DFT results

According to r²SCAN, Ti3ZnIn in C2/m has an electron occupation of the 5p subshell per indium atom of 2.8 and an In 5p-band center vs. E_F (occupied states) of -2.67 eV.
At the r²SCAN level, TlEuMnS3 in P2_1/m shows an electron occupation of the 3d subshell per manganese atom of 5.3, a Mn 3d-band center vs. E_F (occupied states) of -3.42 eV, an electron occupation of the 3p subshell per sulfur atom of 4.7 and a S 3p-band center vs. E_F (occupied states) of -2.98 eV.
According to r²SCAN, Ca2Cu3Ga2 in C2/m has an electron occupation of the 3d subshell per copper atom of 9.8, a Cu 3d-band center vs. E_F (occupied states) of -3.19 eV, an electron occupation of the 4s subshell per gallium atom of 1.5, a Ga 4s-band center vs. E_F (occupied states) of -6.48 eV, an electron occupation of the 4p subshell per gallium atom of 3.1 and a Ga 4p-band center vs. E_F (occupied states) of -2.48 eV.
According to r²SCAN, Cr6BC3 in Amm2 has an electron occupation of the 3d subshell per chromium atom of 5.1, a Cr 3d-band center vs. E_F (occupied states) of -2.87 eV, an electron occupation of the 2p subshell per boron atom of 2.6, a B 2p-band center vs. E_F (occupied states) of -3.93 eV, an electron occupation of the 2p subshell per carbon atom of 3.3 and a C 2p-band center vs. E_F (occupied states) of -5.03 eV.